HfZr2Se6 in I4/mmm by DFT (PBEsol) → unit-cell volume 411.6 Å³, number of formula units Z 2
FeBaO3 in Pm-3m by DFT (PBEsol) → unit-cell volume (Z = 1) 59.70 Å³, volume per atom 11.94 Å³